Computed values

r2SCAN+rVV10 gives intermetallic BaPtBi2 (space group Cmmm, orthorhombic) (remark: metallic, and in good metals electrons carry most of the heat) a B/G of 2.49, a sound velocity vT (shear mode) of 1.48 km s⁻¹, a mean sound speed of 1.65 km s⁻¹, a characteristic Debye temperature Θ of 157 K and a glass limit of κ_lat of 0.33 W/(m·K).